Formula & Symmetry & Theory & Remark & Result \\
\hline
I2$_{1}$3 Hg$_{3}$S$_{2}$Cl$_{2}$(100) contacted by Pm-3m TaIr$_{3}$(100) & - & r2SCAN+rVV10 with HSE06 band edges & this method failed a lab check: a barrier's change between two metals on one substrate & barrier height Φ$_{Bn}$ 1.15 eV; barrier height Φ$_{Bp}$ 1.92 eV \\
K$_{2}$Ga$_{3}$ & I4/mmm, tetragonal & r2SCAN & - & electron band mass 0.28 m_0 \\